With GAM, we obtain for BCo3Sr (space group Imma, #74) a volume of the conventional unit cell of 309.0 Å³ and a number of atoms in the cell of 20.
With r2SCAN meta-GGA, we obtain for Na3SrNb4O12 (space group Im-3) a volume of the conventional unit cell (Z = 2) of 483.6 Å³.
With r2SCAN meta-GGA, we obtain for La6O2Sn3 (space group I4/mmm, #139) a volume of the conventional unit cell of 642.5 Å³ and a number of formula units Z of 2.
With optB88-vdW, we obtain for LaIr3Ni2 (space group P6/mmm) a cell volume (6 atoms) of 99.53 Å³.
Calculations on Sc8Zr2Al3Si7 (space group Amm2) with DFT (PBE) yield a unit cell volume (Z = 2) of 755.6 Å³.
Calculations on Al10CuW (space group R-3, #148) with PET-OMat-S (machine-learned potential) yield a unit cell volume (hexagonal axes) of 565.0 Å³ and a number of formula units Z of 3.
With PET-OMat-S (machine-learned potential), we obtain for FeIr3 (space group Pm-3m) (remark: not the ground state) a unit cell volume (Z = 1) of 55.66 Å³.
With DFT-LDA, we obtain for NbMn4In (space group F-43m) (remark: doubtful) a unit cell volume of 303.6 Å³ and a number of formula units Z of 4.
Calculations on HfS6Ti (space group Pm, #6) with rVV10 yield a unit cell volume (8 atoms) of 160.8 Å³.
Calculations on Ca5P8 (space group C2/m, #12) with r2SCAN+rVV10 yield a unit cell volume (Z = 2) of 578.8 Å³ and a volume per atom of 22.26 Å³.
Calculations on smithsonite (CO3Zn) with revPBE yield a unit cell volume (hexagonal axes) of 302.6 Å³ and a number of formula units Z of 6.
With PET-OMAD-S+D3(BJ) (machine-learned potential), we obtain for C2SiSn (space group P63mc, #186) a unit cell volume (8 atoms) of 102.6 Å³.